Calculated properties

Within HSE06 hybrid DFT, Ru hopping between interstitial positions in O3 Sr1 Ti1 (tetragonal, charge state +4, unpaired electrons: 2) (remark: The search reached its limit of time before it had tried every likely hop, so a lower path is likelier than usual; The test that the top is a first-order saddle didn't settle; this method missed its lab check) is found to have a migration energy barrier for 3D percolation of 0.64 eV.
Fe migration by the interstitial mechanism in ZnSe (space group F-43m) (zinc-blende, charge +2, unpaired electrons: 4) was studied in r2SCAN meta-GGA, where its migration energy (Em) for three-dimensional transport equals 0.52 eV.
Within r2SCAN meta-GGA, Mn hopping between interstitial positions in Ga2 O3 (β-phase, charge state +2, unpaired electrons: 5) (remark: this method missed its lab check) is found to have a migration barrier along [0 1 0] of 0.61 eV.
Within r2SCAN meta-GGA, Sb hopping between interstitial positions in C1 Si1 (space group F-43m) (3C, charge state +3) (remark: r2SCAN's barrier changed by -0.59 eV from the smaller supercell to the larger, so it may not be converged in the cell's size; In r2SCAN a form with the displaced host atom further from the guest, or the host further rearranged, lies up to 0.5 eV below the lowest compact form) is found to have a migration energy (Em) for three-dimensional transport of 3.45 eV.